r²SCAN+rVV10 gives Sc<sub>2</sub>CaTe<sub>4</sub> in P2/m a magnetic moment per formula unit of 0.00 μB.
GGA-PBEsol gives scandium digermanide in Cmcm a magnetic moment per formula unit of 0.00 μB.
r²SCAN gives SrAuSe<sub>2</sub>O<sub>6</sub> in C2/c a magnetic moment per formula unit of 0.00 μB.
r²SCAN gives ZrNiTe in P4/nmm a magnetic moment per formula unit of 0.00 μB.
HSEsol predicts that Ni<sub>3</sub>Co in P-6m2 (remark: doubtful: the cells may be in different spin or electronic states, so their differences needn't come from the stated change) has a magnetic moment per formula unit of 4.41 μB.
r²SCAN+rVV10 predicts that half-Heusler LiZnAs in F-43m has a magnetic moment per formula unit of 0.00 μB.
r²SCAN predicts that MgHg in Pm-3m has a magnetic moment per formula unit of 0.00 μB.
r²SCAN predicts that gadolinium orthogallate in Pnma has a magnetic moment per formula unit of 0.00 μB.
r²SCAN gives Ni<sub>4</sub>Ho<sub>5</sub>Li<sub>4</sub>Ge<sub>6</sub> in P4/mbm (remark: 4f moments left out) a magnetic moment per formula unit of 0.00 μB.
r²SCANh gives lanthanum oxysulfate in C2/c a magnetic moment per formula unit of 0.00 μB.
r²SCAN+rVV10 predicts that C<sub>12</sub>H<sub>17</sub>ClN<sub>3</sub>O<sub>6</sub> in Fdd2 has a magnetic moment per formula unit of 0.00 μB.
PBE+U predicts that tetragonal bismuth ferrite has a magnetic moment per formula unit of 0.00 μB.
r²SCAN predicts that Ni<sub>6</sub>MnHf in P6<sub>3</sub>/mmc has a magnetic moment per formula unit of 5.58 μB.
optB88-vdW predicts that PtCo<sub>3</sub>N in P-4m2 (remark: not the ground state) has a magnetic moment per formula unit of 0.00 μB.
AM05 predicts that MgCu2-type cerium dialuminide has a magnetic moment per formula unit of 0.8 μB.
r²SCAN+rVV10 predicts that NaLiNb2Te4 in Pnnm has a magnetic moment per formula unit of 0.00 μB.
r²SCAN predicts that WMgLaBaO<sub>5</sub>N in P1 has a magnetic moment per formula unit of 0.00 μB.
r²SCAN gives Ruddlesden–Popper Ti<sub>2</sub>Sr<sub>3</sub>O<sub>7</sub> a magnetic moment per formula unit of 0.00 μB.
r²SCAN predicts that Cu<sub>4</sub>HfLu in P4/mmm (remark: the magnetic order is undecided) has a magnetic moment per formula unit of 0.2 μB.
r²SCAN predicts that Fe2Zn in P-3m1 has a magnetic moment per formula unit of 4.76 μB.
r²SCAN gives B2 FeCo in Pm-3m a magnetic moment per formula unit of 4.8 μB.
r²SCAN+rVV10 gives Sn2SeS in Pmc21 a magnetic moment per formula unit of 0.00 μB.
r²SCAN predicts that CrNiSe<sub>2</sub> in P-3m1 has a magnetic moment per formula unit of 2.0 μB.
r²SCAN+rVV10 predicts that Co<sub>2</sub>BPSe<sub>6</sub> in P1 has a magnetic moment per formula unit of 0.00 μB.
r²SCAN+U predicts that Lu2Cu6ScIn3O12 in P-31m has a magnetic moment per formula unit of 0.00 μB.
r²SCAN+rVV10 gives sodium tellurate dihydrate in C2/m a magnetic moment per formula unit of 0.00 μB.
r²SCAN predicts that MnZn13 in C2/m has a magnetic moment per formula unit of 0.00 μB.
r²SCAN+U gives SnHfO<sub>4</sub> in P2/c a magnetic moment per formula unit of 0.00 μB.
r²SCAN predicts that Co<sub>3</sub>VTa<sub>2</sub> in P6<sub>3</sub>/mmc (remark: the magnetic order is undecided) has a magnetic moment per formula unit of 1.27 μB.
HSE gives NiAs-type manganese selenide a magnetic moment per formula unit of 0.00 μB.
r²SCAN predicts that Rh<sub>3</sub>Mn<sub>2</sub>P in P-3m1 (remark: another spin order may be lower) has a magnetic moment per formula unit of 10.00 μB.
r²SCAN gives Ruddlesden–Popper TiLaLiO<sub>4</sub> a magnetic moment per formula unit of 0.00 μB.